DFT results

According to DFT-r2SCAN, nitrogen in an interstitial position in monoclinic Lu2Ge2O7 (C2/m) has a V(host + one N atom) − V(host) of 3.9 Å³ and a M_tot(host cell + one N atom) − M_tot(host cell) of 1 μ_B.